Simulation summary

Formula & Symmetry & Functional & Result \\
\hline
Cu2BrCl3 & C2/m & r2SCAN+rVV10 & E(VB) − E(VB−1) in the spin channel of the valence-band maximum 0.50 eV \\
TlCo$_{2}$O$_{4}$ & P2/m & r2SCAN+U & E(VB) − E(VB−1) in the spin channel of the valence-band maximum 0.62 eV \\
Rb$_{2}$Sc$_{2}$PaTe$_{6}$ & C2/m & r2SCAN+rVV10 & E(VB) − E(VB−1) in the spin channel of the valence-band maximum 0.89 eV; absolute energy difference between the majority- and minority-spin VBMs 0.76 eV \\
K$_{2}$PbPuBr$_{8}$ & P2/m & r2SCAN+rVV10 & E(VB) − E(VB−1) in the spin channel of the valence-band maximum 0.00 eV \\
K2CrCl3F & Immm & r2SCAN+U & E(VB) − E(VB−1) in the spin channel of the valence-band maximum 1.24 eV \\
C$_{10}$H$_{15}$CuN$_{3}$O$_{4}$ & P$\bar{1}$ & r2SCAN+rVV10 & E(VB) − E(VB−1) in the spin channel of the valence-band maximum 0.20 eV \\
PrCrTeO6 & P-31c & r2SCAN+U & E(VB) − E(VB−1) in the spin channel of the valence-band maximum 0.00 eV \\
UP₂O₆F₂ & P3̄m1 & r2SCAN+rVV10 & E(VB) − E(VB−1) in the spin channel of the valence-band maximum 0.09 eV \\
RbK₂RuO₄ & I4̄ & r2SCAN meta-GGA & E(VB) − E(VB−1) in the spin channel of the valence-band maximum 0.23 eV \\
Cs$_{2}$V$_{4}$O$_{9}$ & I$\bar{4}$2d & r2SCAN+U & E(VB) − E(VB−1) in the spin channel of the valence-band maximum 0.00 eV \\
MnMoSe$_{4}$ & P$\bar{6}$m2 & r2SCAN+rVV10 & E(VB) − E(VB−1) in the spin channel of the valence-band maximum 0.00 eV \\
TlVSbCl$_{6}$ & P312 & r2SCAN+U+rVV10 & E(VB) − E(VB−1) in the spin channel of the valence-band maximum 0.02 eV \\
CuIBr$_{3}$ & P$\bar{1}$ & r2SCAN+rVV10 & E(VB) − E(VB−1) in the spin channel of the valence-band maximum 0.07 eV \\
Tl₃Ce₂USe₆ & C2/m & r2SCAN+rVV10 & E(VB) − E(VB−1) in the spin channel of the valence-band maximum 0.00 eV \\
Tl$_{2}$NiF$_{4}$ & I4/mmm & r2SCAN+U & E(VB) − E(VB−1) in the spin channel of the valence-band maximum 0.00 eV \\
Mn(C$_{3}$H$_{6}$O)$_{2}$(SCN)$_{2}$ & P$\bar{1}$ & r2SCAN+rVV10 & E(VB) − E(VB−1) in the spin channel of the valence-band maximum 0.42 eV \\
Mn2(PO4)Cl & Pna21 & r2SCAN+U & E(VB) − E(VB−1) in the spin channel of the valence-band maximum 0.00 eV \\
NaNpI$_{6}$ & R$\bar{3}$ & r2SCAN+rVV10 & E(VB) − E(VB−1) in the spin channel of the valence-band maximum 0.00 eV \\
BiGaCrO$_{6}$ & P4$_{2}$nm & r2SCAN meta-GGA & E(VB) − E(VB−1) in the spin channel of the valence-band maximum 0.00 eV \\
KFeNpN3 & P-1 & r2SCAN meta-GGA & E(VB) − E(VB−1) in the spin channel of the valence-band maximum 0.00 eV \\
TlBa₃US₆ & R3̄c & r2SCAN+rVV10 & E(VB) − E(VB−1) in the spin channel of the valence-band maximum 0.21 eV \\
K2BaNp2S7 & I4/mmm & r2SCAN+rVV10 & E(VB) − E(VB−1) in the spin channel of the valence-band maximum 0.44 eV \\
CsCuNpSe$_{3}$ & Cmcm & r2SCAN+rVV10 & E(VB) − E(VB−1) in the spin channel of the valence-band maximum 0.02 eV \\
SrSnVF6 & P-31c & r2SCAN+U & E(VB) − E(VB−1) in the spin channel of the valence-band maximum 0.00 eV; absolute energy difference between the majority- and minority-spin VBMs 2.33 eV \\
Li$_{2}$Cr$_{2}$TiS$_{6}$ & C2/m & r2SCAN meta-GGA & E(VB) − E(VB−1) in the spin channel of the valence-band maximum 0.00 eV \\
ZnFeIrO$_{6}$ & P$\bar{3}$1c & r2SCAN+U & E(VB) − E(VB−1) in the spin channel of the valence-band maximum 0.00 eV \\
TlCr3V2S8 & Cm & r2SCAN meta-GGA & E(VB) − E(VB−1) in the spin channel of the valence-band maximum 0.26 eV \\
CuP3O9 & P212121 & r2SCAN meta-GGA & E(VB) − E(VB−1) in the spin channel of the valence-band maximum 0.00 eV; absolute energy difference between the majority- and minority-spin VBMs 0.05 eV \\
C$_{10}$H$_{22}$Cl$_{2}$CuN$_{2}$ & C2 & r2SCAN+rVV10 & E(VB) − E(VB−1) in the spin channel of the valence-band maximum 0.92 eV \\
LaAmBr$_{4}$ & C2/c & r2SCAN+rVV10 & E(VB) − E(VB−1) in the spin channel of the valence-band maximum 0.00 eV \\
YbCrTeO6 & P-31c & r2SCAN+U & E(VB) − E(VB−1) in the spin channel of the valence-band maximum 0.00 eV \\
Rb$_{3}$LiNp$_{2}$Se$_{6}$ & C2/m & r2SCAN+rVV10 & E(VB) − E(VB−1) in the spin channel of the valence-band maximum 0.04 eV \\